First-principles data

RbCuTe (space group P-6m2, No. 187); HSE06; calculated band gap 1.54 eV